| Crystal | Space group | Theory | Result |
|---|---|---|---|
| SrLaCuS3 | Pnma, No. 62 | r²SCAN | m_e* (DOS) 1.4 m_0; electron effective density of states (Nc) at 300 K 4e+19 cm^-3; energy separation to the next conduction band 0.17 eV; effective mass (holes) 1.1 m_0; m_h* (DOS) 1.0 m_0; valence band effective density of states N_v at 300 K 2.6e+19 cm^-3 |
| GdSBr | P21/c | r²SCAN+rVV10 | m_e* (DOS) 5.5 m_0; electron effective density of states (Nc) at 300 K 3.2e+20 cm^-3; gap to the next-higher conduction band in the same spin channel 0.04 eV; effective mass (holes) 1.0 m_0; m_h* (DOS) 6.2 m_0; valence band effective density of states N_v at 300 K 3.9e+20 cm^-3 |
| Ca3BiN | P63/mmc, No. 194 | r²SCAN+rVV10 | m_e* (DOS) 0.19 m_0; electron effective density of states (Nc) at 300 K 2.1e+18 cm^-3; energy separation to the next conduction band 0.30 eV; effective mass (holes) 0.21 m_0; m_h* (DOS) 0.25 m_0; valence band effective density of states N_v at 300 K 3.2e+18 cm^-3 |
| BiMgO(AsO4) | P-1 | r²SCAN | m_e* (DOS) 2.0 m_0; electron effective density of states (Nc) at 300 K 7.2e+19 cm^-3; energy separation to the next conduction band 0.71 eV; effective mass (holes) 1.8 m_0; m_h* (DOS) 3.0 m_0; valence band effective density of states N_v at 300 K 1.3e+20 cm^-3 |
| K4Y3UTe8 | R-3m, No. 166 | r²SCAN+rVV10 | m_e* (DOS) 0.82 m_0; electron effective density of states (Nc) at 300 K 1.9e+19 cm^-3; gap to the next-higher conduction band in the same spin channel 0.00 eV; energy of the opposite-spin conduction band minimum above the CBM 0.10 eV; effective mass (holes) 9.5 m_0; m_h* (DOS) 4.7 m_0 |
| NaTl2NpS4 | P2/m, No. 10 | r²SCAN+rVV10 | m_e* (DOS) 0.97 m_0; electron effective density of states (Nc) at 300 K 2.4e+19 cm^-3; gap to the next-higher conduction band in the same spin channel 0.27 eV; energy of the opposite-spin conduction band minimum above the CBM 1.03 eV; effective mass (holes) 0.76 m_0; m_h* (DOS) 0.67 m_0 |
| KSr2NbO5 | Immm, No. 71 | r²SCAN | m_e* (DOS) 3.2 m_0; electron effective density of states (Nc) at 300 K 1.5e+20 cm^-3; energy separation to the next conduction band 0.00 eV; effective mass (holes) 3.5 m_0; m_h* (DOS) 7.5 m_0; valence band effective density of states N_v at 300 K 5.2e+20 cm^-3 |
| Li2CuPtO4 | P2/m, No. 10 | r²SCAN | m_e* (DOS) 11 m_0; electron effective density of states (Nc) at 300 K 8.6e+20 cm^-3; gap to the next-higher conduction band in the same spin channel 0.04 eV; effective mass (holes) 3.1 m_0; m_h* (DOS) 4.9 m_0; valence band effective density of states N_v at 300 K 2.7e+20 cm^-3 |
| Cs2KRuOF5 | I4mm, No. 107 | r²SCAN | m_e* (DOS) 13 m_0; electron effective density of states (Nc) at 300 K 1.2e+21 cm^-3; gap to the next-higher conduction band in the same spin channel 0.00 eV; m_h* (DOS) 26 m_0; valence band effective density of states N_v at 300 K 3.4e+21 cm^-3; splitting between the top valence band and the next same-spin band 0.35 eV |
| Zn2NCl | Pna21, No. 33 | r²SCAN | m_e* (DOS) 0.28 m_0; electron effective density of states (Nc) at 300 K 3.8e+18 cm^-3; energy separation to the next conduction band 1.87 eV; effective mass (holes) 1.7 m_0; m_h* (DOS) 2.8 m_0; valence band effective density of states N_v at 300 K 1.1e+20 cm^-3 |
| SrGaOsO6 | P312, No. 149 | r²SCAN | m_e* (DOS) 4.8 m_0; electron effective density of states (Nc) at 300 K 2.6e+20 cm^-3; gap to the next-higher conduction band in the same spin channel 0.14 eV; effective mass (holes) 2.3 m_0; m_h* (DOS) 2.1 m_0; valence band effective density of states N_v at 300 K 7.5e+19 cm^-3 |
| Cs3Y2(NH2)9 | R-3c | r²SCAN | m_e* (DOS) 0.44 m_0; electron effective density of states (Nc) at 300 K 7.3e+18 cm^-3; energy separation to the next conduction band 1.21 eV; effective mass (holes) 5.4 m_0; m_h* (DOS) 3.4 m_0; valence band effective density of states N_v at 300 K 1.6e+20 cm^-3 |